Calculated properties

Within r2SCAN meta-GGA, Ba5SrGa4 (space group C2/m) is found to have an E_f of -0.34 eV atom⁻¹.
Within r2SCAN+rVV10, Rb2SnAs2Se6 (space group P-3) is found to have an E_f of -0.67 eV atom⁻¹.
PdPb2Bi2 (space group P4/nmm) was studied in optB86b-vdW, where its E_f equals -0.12 eV atom⁻¹.
LuGaO3 (space group P63cm) was studied in r2SCANh, where its E_f equals -3.02 eV atom⁻¹.
Within HSE06 hybrid DFT, LaAgO3 (space group Ama2) is found to have an E_f of -1.77 eV atom⁻¹.
Nb (niobium metal) (space group Im-3m) was studied in r2SCAN meta-GGA, where its E_f equals 0.00 eV atom⁻¹.
VMnB3 (space group Cmcm) was studied in r2SCAN meta-GGA, where its E_f equals -0.68 eV atom⁻¹.
Within r2SCAN meta-GGA, Ni7ZnAs2 (space group I4/mmm) is found to have an E_f of -0.17 eV atom⁻¹.